tetragonal Zr<sub>2</sub>MoPd (P4/mmm) was studied in r2SCAN, where its r2SCAN work of adhesion W<sub>ad</sub> to α-Al₂O₃(0001) equals 1.45 J/m^2 and its wetting ratio W<sub>a</sub>/W<sub>c</sub> on α-Al₂O₃(0001) from the r2SCAN meta-GGA equals 0.43.